Simulation summary

YBiO3 (R3c), Fe on Y's site by r²SCAN with HSE06 band edges (remark: further charges may be stable) -> (3−/2−) defect level above the top of the valence band 3.69 eV, (3−/2−) defect level below the bottom of the conduction band 0.61 eV
trigonal Mo2PuKO8 (P-3m1) by r²SCAN+U -> distance to the convex hull 46 meV per atom, density 4.30 g/cm³
trigonal V2FeAg2KO8 (P-3) by r²SCAN+U -> distance to the convex hull 0.0 meV per atom, density 4.75 g/cm³
orthorhombic MgLi2Br2Cl2 (Cmmm) by WC -> V/N 21 Å³ per atom
HfIrPtAu (Pmmm) by HSE06 hybrid DFT -> calculated energy band gap 0.0 eV
amorphous Hf0.74Al0.26OxNy (N/(N+O) = 0.34) by r²SCAN+rVV10 (remark: a learned potential made the glass) -> harmonic phonon specific heat at 100 K 0.118 J g⁻¹ K⁻¹, harmonic phonon specific heat at 150 K 0.175 J g⁻¹ K⁻¹, harmonic phonon specific heat at 200 K 0.223 J g⁻¹ K⁻¹, harmonic phonon specific heat at 250 K 0.261 J g⁻¹ K⁻¹, harmonic phonon specific heat at 300 K 0.289 J g⁻¹ K⁻¹, harmonic phonon specific heat at 400 K 0.326 J g⁻¹ K⁻¹
amorphous Ta0.57Bi0.43O2.07 by r²SCAN+rVV10 (remark: a learned potential made the glass) -> harmonic phonon specific heat at 100 K 0.128 J g⁻¹ K⁻¹, harmonic phonon specific heat at 150 K 0.177 J g⁻¹ K⁻¹, harmonic phonon specific heat at 200 K 0.214 J g⁻¹ K⁻¹, harmonic phonon specific heat at 250 K 0.242 J g⁻¹ K⁻¹, harmonic phonon specific heat at 300 K 0.262 J g⁻¹ K⁻¹, harmonic phonon specific heat at 400 K 0.289 J g⁻¹ K⁻¹
trigonal Al3BAs3Sb (P3m1) by r2SCAN meta-GGA (remark: doubtful: differences from other cells or methods may come from unequal k-meshes, smearings or other settings) -> wavenumber of the lowest-lying optical phonon at the Brillouin zone centre (negative if imaginary) 50.44 cm-1
cubic SnRuMg2 (F-43m) by r2SCAN meta-GGA -> V/N 17 Å³ per atom
triclinic C18H18O2 (P-1) by r²SCAN+rVV10 -> me*[100] 2.3 mₑ
tetragonal TiZnBaSe4 (P4/nbm), at 300 kelvin by r²SCAN+rVV10 -> phononic part of the thermal conductivity for heat flow along the crystallographic a axis 1.5 W m-1 K-1, κL along b 1.5 W m-1 K-1, lattice thermal conductivity along the c axis 2.7 W m-1 K-1
orthorhombic PbHgCu2S2Te2 (Fmm2) by r2SCAN meta-GGA -> V/N 27 Å³ per atom
monoclinic W3SiGe5 (C2) by SG4 -> V/N 15 Å³ per atom
MgFeRhO4 (P4122) by r²SCAN+U -> average atomic basin volume of magnesium from Bader analysis 5.4 Å³, average atomic basin volume of iron from Bader analysis 7.5 Å³, average atomic basin volume of rhodium from Bader analysis 11.8 Å³, average atomic basin volume of oxygen from Bader analysis 13.0 Å³
cubic Na2CsSb (Fm-3m) by AM05 (remark: doubtful) -> CBM effective mass 0.08 mₑ
tetragonal Sn3Pt4ZrSr2 (P-4m2) by r2SCAN meta-GGA -> ε2 at 0.5 eV excluding the intraband (Drude) term 67, ε2 at 0.75 eV excluding the intraband (Drude) term 32, ε2 at 1 eV excluding the intraband (Drude) term 31, ε2 at 1.25 eV excluding the intraband (Drude) term 23, ε2 at 1.5 eV excluding the intraband (Drude) term 24, ε2 at 2 eV excluding the intraband (Drude) term 9.9
monoclinic GaIn2Ag3Se6 (C2/m) by PET-OMAD-S (machine-learned potential) -> shear modulus (VRH average) 24.26 GPa, Young's modulus E in the Hill approximation 65.22 GPa, maximum zone-centre vibrational frequency of the computational cell 169.9 cm-1, excess enthalpy over a mechanical mixture of R-3m AgInSe2 and R-3m AgGaSe2 4.908 meV per atom, Poisson's ratio (Voigt–Reuss–Hill average) 0.344, longitudinal wave velocity of the polycrystalline aggregate 3.760 km s⁻¹
tetragonal chromium tetrafluoride (I4_1md) by r²SCAN+U -> Cr 3d orbital occupancy per atom 3.7, centroid of the occupied Cr 3d PDOS (E_VBM = 0) -3.34 eV, F 2p orbital occupancy per atom 5.5, centroid of the occupied F 2p PDOS (E_VBM = 0) -3.27 eV
double perovskite IrCuSr2O6 by r²SCAN+U -> formation energy from the elements -1.9 eV/atom
Ba2AgZn2Al (Ibam) by r2SCAN meta-GGA -> lightness (L*) 81, a* (CIELAB colour) 1, b* 2, chroma (C*ab) 2
C6H16Cl2N2O3 (P21) by r²SCAN and r²SCAN+rVV10 -> optical permittivity ε_opt 2.63, lattice contribution to the permittivity ε_latt 2.10, real part of the refractive index 1.62, optical anisotropy Δn 0.056, below-bandgap Fresnel reflectance 0.056, electronic part of the polarisability (αel) 20.6 Å³ per formula unit
tetragonal In4Sc (I4/m) by r2SCAN meta-GGA -> spectral width of the indefinite-permittivity range 0.00 eV, average imaginary part of the interband relative permittivity (800–2500 nm) 62
hexagonal IrFeCr (P-6m2) by r2SCAN meta-GGA -> Cr 3d orbital occupancy per atom 5.0, normalized first moment of the occupied Cr 3d projected density of states about EF -2.83 eV, Fe 3d orbital occupancy per atom 6.6, normalized first moment of the occupied Fe 3d projected density of states about EF -3.67 eV, Ir 5d orbital occupancy per atom 8.0, normalized first moment of the occupied Ir 5d projected density of states about EF -3.78 eV
orthorhombic Zn4CdSe4S (Imm2), holes by HSE06 with spin–orbit coupling -> largest ratio of power factor to scattering time at 300 K 7.1 ×10¹⁰ W/(m K² s), largest ratio of power factor to scattering time at 600 K 22 ×10¹⁰ W/(m K² s), largest ratio of power factor to scattering time at 900 K 46 ×10¹⁰ W/(m K² s)